compound & symmetry & theory & remark & result \\
\hline
Tl2Mo2O7 & P-1 & r2SCAN+rVV10 & - & cell volume 356.8 Å³; number of formula units Z 2; volume per atom 16.22 Å³ \\
CeU2O6 & P-3m1 & r2SCAN+U & - & cell volume 122.7 Å³; number of formula units Z 1 \\
CaSnS2 & P4/mmm & vdW-DF3-opt2 & doubtful: the k-mesh, or the interpolation on it, may be too coarse & cell volume 94.07 Å³; number of atoms in the cell 4 \\
cubic YAu2Tl & Fm-3m & PBEsol & - & cell volume 336.2 Å³; number of formula units Z 4; volume per atom 21.01 Å³ \\
Hf2Pt9Al & P4/mmm & r2SCAN & - & cell volume (Z = 1) 187.6 Å³ \\
orthorhombic La2NiCu & Amm2 & MS1 & - & cell volume (8 atoms) 189.5 Å³ \\
orthorhombic CsLaMnSe3 & Cmcm & r2SCAN+rVV10 & - & cell volume (24 atoms) 788.2 Å³ \\
hexagonal TiIr3 & P63/mmc & PBEsol & - & cell volume (Z = 2) 113.0 Å³ \\